Within DFT-r2SCAN, orthorhombic LiSrGe2 in Pnma, #62 is found to have a main component V_zz of the EFG tensor at Li of 0.06 ×10²¹ V/m², a lithium electric field gradient (EFG) asymmetry parameter of 0.29, a magnitude of C_Q(Li) of 0.060 MHz, a highest ν_NQR(Li) of 0.031 MHz, a main component V_zz of the EFG tensor at Sr of -2.42 ×10²¹ V/m² and a strontium electric field gradient (EFG) asymmetry parameter of 0.18.
Within PET-OMat-S (machine-learned potential), monoclinic Fe3Co3Ni2 in P2/c, #13 (2/2 superlattice) is found to have a ΔE_f of 0.01 eV per atom.
trigonal ordered Ge0.125Si0.875O2 in P3121, #152 (600 K) was studied in DFT-r2SCAN, where its lattice thermal conductivity κ_L in the a direction equals 2.0 W m-1 K-1, its LTC along the b-axis equals 2.0 W m-1 K-1 and its lattice thermal conductivity along [001] equals 3.1 W m-1 K-1.
Electrons in Sc4In2O9 in P-3c1 was studied in HSE06 with spin–orbit coupling, where its thermopower at 300 K for a doping level of 1e+18 cm⁻³ equals -400 uV/K, its thermopower at 300 K for a doping level of 1e+19 cm⁻³ equals -210 uV/K and its thermopower at 300 K for a doping level of 1e+20 cm⁻³ equals -70 uV/K.
tetragonal Zr4NiAg in P4/mcc, #124 was studied in DFT-r2SCAN, where its reflectivity at 450 nm equals 53 %, its reflectivity at 550 nm equals 58 %, its reflectivity at 633 nm equals 65 % and its reflectivity at 650 nm equals 66 %.
hexagonal YSeF in P63mc, #186 was studied in SevenNet-0 (machine-learned potential), where its G_H equals 16.48 GPa, its aggregate Young's modulus Y (VRH) equals 45.06 GPa, its C11 equals 87.12 GPa, its C12 equals 46.94 GPa, its C13 equals 34.36 GPa and its C33 equals 105.1 GPa.
Within r2SCAN+rVV10, rhombohedral CrCl3(0001)/hexagonal Ba4Ta2O9(0001) is found to have a separation work of 0.249 J m⁻², a minimum distance across the interface d_min of 3.40 angstrom and an interfacial dipole of 1.78 eV.
Within r2SCAN+rVV10, monoclinic K2Pa2UTe6 in C2/m, #12 is found to have an average Bader volume of K of 22.6 Å³, an average Bader volume of Pa of 23.9 Å³, an average Bader volume of U of 24.2 Å³ and an average Bader volume of Te of 49.4 Å³.
Within DFT-HSE06, Ta5VCo10 in Immm (+1.5% biaxial strain in the (001) plane) is found to have a D(E) averaged from about 0.4 eV below to about 0.4 eV above E_F of 0.344 states/eV per atom, a near-E_F spin polarization of 28.84 % and a maximum local spin moment of 1.467 Bohr magnetons.
tetragonal Rb2CuCl2F2 in I4/mmm, #139 was studied in r2SCAN+U, where its hull distance equals 54 meV per atom and its crystal density equals 3.78 g/cm^3.
the (110) tetragonal Nb2MoNi surface in P4/mmm, #123 (slab thickness = 6.8 Å) was studied in DFT-r2SCAN, where its D(E) averaged from about 0.2 eV below to about 0.2 eV above E_F equals 0.947 states/eV per atom.
Within r2SCAN+rVV10, orthorhombic NaSnBr3 in Cmc21, #36 is found to have a ΔE_f of -1.17 eV per atom.